Computed values

| formula | method | remark | frozen-ion inverse interfacial capacitance [m²/F] | clamped-ion equivalent oxide thickness change ΔEOT [Å] |
|---|---|---|---|---|
| P4/nmm LaOF(001) on I41/amd Mo2N(001) | r2SCAN+rVV10 | an idealized interface; this method failed its lab check | -1.6 | -0.6 |